r2SCAN meta-GGA gives TiMoZn2 intermetallic (space group P4/mmm) a mean Bader basin volume (Ti) of 10.3 Å³, a mean Bader basin volume (Mo) of 18.4 Å³ and a mean Bader basin volume (Zn) of 14.9 Å³.
r²SCAN+rVV10 predicts that selenium dibromide (space group Fd-3m) has a mean Bader basin volume (Se) of 26.4 Å³ and a mean Bader basin volume (Br) of 36.9 Å³.
r2SCAN meta-GGA gives ScTa2Al4 intermetallic (space group I4/mmm) a mean Bader basin volume (Sc) of 12.3 Å³, a mean Bader basin volume (Ta) of 20.9 Å³ and a mean Bader basin volume (Al) of 17.3 Å³.
r2SCAN meta-GGA gives YNi2RhGa4 intermetallic (space group R-3m) a mean Bader basin volume (Y) of 16.7 Å³, a mean Bader basin volume (Ni) of 14.3 Å³, a mean Bader basin volume (Rh) of 16.2 Å³ and a mean Bader basin volume (Ga) of 15.9 Å³.